Computed values

P63mc MgTe(11-20) on P4mm PbTiO3(100) / r²SCAN+rVV10 / work of separation: 0.809 J/m² / shortest distance across: 2.06 Å / interface dipole: 1.83 eV
MgZnSe2 (Pmn21) / r²SCAN+rVV10 / shear modulus: 22 GPa / Young's modulus: 59 GPa